Computed values

Ti5GeN4 (#194) / r2SCAN / bulk modulus 237 GPa
Y4MgRu2Cu (#166) / r2SCAN / states at the Fermi level 0.68 per eV per atom